DFT results

r²SCAN+rVV10 predicts that a tetragonal magnesium germanium arsenide (110)/orthorhombic Sr2Sn(001) junction has an ideal work of separation (W_sep) of 1.24 J/m², a minimum interfacial distance of 2.68 Å and an interfacial dipole energy of 1.54 eV.
PBE0 gives the tungsten-vacancy pair (W_Hf–V_Hf) in ordered Hf0.5Zr0.5O2 (Pc, monoclinic) (ordered alloy phase) (remark: some electrons of W_Hf–v_Hf(-7) may be the host's own; W_Hf–v_Hf(-7) may not be converged; W_Hf–v_Hf can rearrange into a lower defect; some electrons of W_Hf(-3) may be the host's own; v_Hf can rearrange into a lower defect; a level of W_Hf–v_Hf may be missing) a pair binding energy (W_Hf′′′ + V_Hf′′′′ -> (W_Hf-V_Hf)′′′′′′′, energy released on pairing) of -1.04 eV.
r²SCAN+rVV10 predicts that Ba2 Ga1 Ir1 N1 (P4/mmm, tetragonal) has a per-atom electron population of the occupied Ba(5p) states of 5.9, a barium 5p band centre (filled states only, Fermi level at zero) of -13.54 eV, a per-atom electron population of the occupied Ir(5d) states of 7.7, an iridium 5d band centre (filled states only, Fermi level at zero) of -2.75 eV, a per-atom electron population of the occupied Ga(4s) states of 1.7 and a gallium 4s band centre (filled states only, Fermi level at zero) of -5.66 eV.
r²SCAN+U gives Ag1 Cu1 O8 Se2 (P-1, triclinic) a zz component of the Ag electric-field-gradient tensor in its principal axis system of -10.1 ×10²¹ V/m², a ηQ(Ag) of 0.16, a zz component of the Cu electric-field-gradient tensor in its principal axis system of -19.5 ×10²¹ V/m², a ηQ(Cu) of 0.07, a magnitude of the Cu quadrupole coupling constant of 104 MHz and a highest ν_NQR(Cu) of 52.0 MHz.
PET-OMAD-S (machine-learned potential) gives Pd1 Sc2 Zr1 (P4/mmm, tetragonal) ((001) plane strained biaxially by -0.5%) a V/N of 20.0 Å3/atom.
PBEsol gives Cu1 Sb3 Ta2 (P-4m2, tetragonal) a frequency of the lowest Γ-point optical mode (negative values denote imaginary frequencies) of 85.12 cm^-1.
r²SCAN+rVV10 with HSE06 band edges predicts that P63/mmc WS2(0001) on P63/mmc WSe2(0001), fit 2 has a hole barrier from WS2 into WSe2 of -0.509 eV and an electron barrier from WSe2 into WS2 of -0.420 eV.
r²SCAN+rVV10 gives Ca5 Se6 Y1 (C2/m, monoclinic) an unscreened free-electron (Drude) plasma energy of 2.85 eV, a lowest bulk plasmon energy of 1.23 eV, a transparency window width above the plasmon energy of 2.36 eV, a percentage of solar radiation absorbed by an opaque slab of 73 %, a visible light transmittance of a 10 nm film of 94 % and a spectral width of the indefinite-permittivity range of 0.00 eV.
r²SCAN+rVV10 gives As4 La2 Sn1 (P-4m2, tetragonal) an electronic DOS at the Fermi energy of 0.25 per eV per atom.
r²SCAN+U predicts that Ba1 Co1 O8 Se2 (R-3, rhombohedral) has an elastic stiffness C11 of 113 GPa, an elastic stiffness C12 of 38.1 GPa, an elastic stiffness C13 of 36.5 GPa, an elastic stiffness C33 of 61.9 GPa, an elastic stiffness C44 of 36.3 GPa and an elastic stiffness C14 of 12.9 GPa.
r²SCAN+rVV10 predicts that ZrCl3 (C2/m) has a ΔE_hull of 4 meV atom⁻¹, a crystal binding energy relative to isolated atoms of 4.59 eV/atom and a mass density of 3.23 g/cm^3. As measured, ZrCl3 (phase not stated) has a density of 3.05 g/cm³.
r²SCAN+rVV10 predicts that Li1 S6 Ti3 (P-3m1, trigonal) has a shear modulus of 35 GPa and a Young's modulus E of 85 GPa.
r2SCAN predicts that Au1 Ca1 N1 Sr1 (Cmcm, orthorhombic) has an elastic stiffness C44 of 37.0 GPa, an elastic stiffness C55 of 35.7 GPa and an elastic stiffness C66 of 32.0 GPa.
r2SCAN predicts that Al1 C29 N1 Si29 (Cm, monoclinic) has an E_form of -0.31 eV/atom.
PBEsol gives the (110) face of Pt3 Sn4 (C2/m, monoclinic) (slab thickness = 8.0 Å) a WF of 4.53 eV.
AM05 predicts that H6 Li1 Na2 Rh1 (P-3m1, trigonal) ((0001) plane strained biaxially by +1.6%) has a strain-induced change in total energy of 0.801 meV atom⁻¹ and a half-trace of the in-plane stress tensor (compression negative) of 0.835 GPa.